{"formula": "Cs3Sn2PbBr9", "sg": "P-3m1", "xc": "DFT (r2SCAN)", "unit cell volume [Å³]": 604.8, "number of atoms in the cell": 15}
{"formula": "Mn2GeAs", "sg": "No. 187", "xc": "DFT (r2SCAN)", "unit cell volume [Å³]": 66.84, "number of formula units Z": 1}
{"formula": "U3O6F", "sg": "No. 71", "xc": "DFT (r2SCAN)", "unit cell volume [Å³]": 243.0, "number of atoms in the cell": 20, "volume per atom [Å³]": 12.15}
{"formula": "In4S4TeSe", "sg": "Cm", "xc": "PET-MAD-S 1.6+D3(BJ) (machine-learned potential)", "unit cell volume [Å³]": 488.1, "number of formula units Z": 2}
{"formula": "CuPt-ordered In0.5Ga0.5P", "xc": "DFT-PBEsol", "unit cell volume (hexagonal axes, 12 atoms) [Å³]": 272.5}
{"formula": "tolovkite (IrSbS)", "sg": "P213", "xc": "r2SCAN+rVV10", "unit cell volume [Å³]": 221.7, "number of formula units Z": 4, "volume per atom [Å³]": 18.48}
{"formula": "TiW2", "sg": "No. 194", "xc": "DFT (LDA)", "unit cell volume [Å³]": 198.4, "number of atoms in the cell": 12}
{"formula": "Hg6S2TeSe3", "sg": "No. 1", "xc": "DFT (r2SCAN)", "unit cell volume (Z = 1) [Å³]": 351.0, "volume per atom [Å³]": 29.25}
{"formula": "Y8GeP3Te3", "sg": "No. 166", "xc": "r2SCAN+rVV10", "unit cell volume (hexagonal axes) [Å³]": 1215, "number of formula units Z": 3}
{"formula": "PtNi5", "sg": "No. 187", "xc": "MS-B86bl", "remark": "doubtful: the cell isn't fully relaxed", "unit cell volume (6 atoms) [Å³]": 69.62}
{"formula": "Ga3AlSb2As2", "sg": "No. 42", "xc": "TM", "unit cell volume [Å³]": 815.0, "number of formula units Z": 4}
{"formula": "FeVO4", "sg": "No. 20", "xc": "r2SCAN+U", "unit cell volume [Å³]": 505.0, "number of atoms in the cell": 24}